First-principles data

| formula | symmetry | case | theory | isomer shift against α-iron (Fe) [mm/s] | quadrupole splitting (Fe) [mm/s] | field gradient Vzz (Fe) [×10²¹ V/m²] | field gradient's asymmetry (Fe) |
|---|---|---|---|---|---|---|---|
| Nb2FeNiSn2 | I-42d | 57Fe Mössbauer spectrum | r2SCAN | -0.14 | 0.15 | 0.87 | 0.00 |